Computed values

r²SCAN+rVV10 gives Cs2CuHgCl6 (I4/mmm) a hole eff. mass (ab plane) of 2.0 m₀ and a hole mass parallel to the c-axis of 3.2 m₀.
r²SCAN+U+rVV10 shifted to the HSE06 gap gives Fe2GeI8 (C2/m) a refractive index n for 589 nm light polarised at 10° to the c axis of 2.83, a nb(589 nm) of 2.69 and a principal refractive index at 589 nm (axis close to the bc-plane normal) of 3.32.
r²SCAN gives YScO2S (P4mm) (remark: doubtful) a hole effective mass (harmonic mean over directions) of 0.937 m₀.
vdW-DF3-opt1 predicts that CTe2 (Pbcn) (at 2 GPa) has a V/N of 27.2 Å³/atom.
PBEsol+DMFT gives F substituting for O (next to 1 Ge and 2 Ti) in TiGeO4 (Pmmm) (1 in 24) a maximum PM-phase persistent d-shell moment of 0.647 Bohr magnetons and a largest instantaneous d-shell magnetic moment of 1.313 Bohr magnetons.
PBEsol gives Mg3HgTe4 (P-43m) ([001] axis strained uniaxially by +3%) a minimum optical phonon frequency ω_min at the Γ point (imaginary modes negative) of 30.78 cm⁻¹.
r²SCAN predicts that MnPaPu2O8 (P-1) has a saturation magnetization of 0.92 T.
r²SCAN+rVV10 predicts that a rhombohedral Sb(0001)/cubic PbS(111) junction (remark: this method failed a lab check: work of separation) has a work of separation W_sep of 0.36 J m⁻².
HSE06 predicts that MnCr3(PO4)6 (P1) has a calculated minimum direct band gap of 1.12 eV.
r²SCAN gives C40 vanadium digermanide (P6422) a K0 of 145 GPa.
r²SCAN predicts that V2W4Al3C3 (C2/c) has a Vzz(V) of 1.44 ×10²¹ V/m², an electric field gradient asymmetry η at the vanadium nucleus of 0.03, a V NQCC (absolute value) of 1.81 MHz and a highest zero-field quadrupole resonance frequency of the V nuclei of 0.387 MHz.
r²SCAN, harmonic gives ZnZr6N4 (Cmcm) a maximum phonon frequency (r2SCAN) of 530 cm⁻¹, a lowest cell-doubling phonon frequency (r2SCAN, negative if imaginary) of 35 cm⁻¹, a band-edge frequency ratio f_upper/f_lower of the first phononic bandgap calculated with r2SCAN (1 if no gap exists) of 1.53 and a volumetric heat capacity at 298 K in the harmonic approximation (r2SCAN) of 2.425 MJ/(m³·K).
r²SCAN+rVV10 gives BaCuAs (P63/mmc) an rms atomic displacement of barium per Cartesian direction at 298 K of 0.095 Å, an rms atomic displacement of copper per Cartesian direction at 298 K of 0.101 Å and an rms atomic displacement of arsenic per Cartesian direction at 298 K of 0.089 Å.
r²SCAN predicts that the Sr3Ga2P4 (100) surface (C2/c) has an E_surf of 0.66 J m⁻².
PBEsol predicts that YPtAuAg (I-4m2) ([001] axis strained uniaxially by +1%) has a minimum optical phonon frequency ω_min at the Γ point (imaginary modes negative) of 92.76 cm⁻¹.
r²SCAN+U predicts that LiVCl3 (C2/m) has a Curie–Weiss temperature of -37 K.